DFT results

Zr3InB [Pm-3m] by DFT (PBEsol) (remark: doubtful: two programs disagree under PBEsol) => EPC constant λ 0.661
WRu2Ag [Ama2] by DFT (r2SCAN) => EPC constant λ 0.593, electronic mean free path ℓ at 300 K 3.037 nm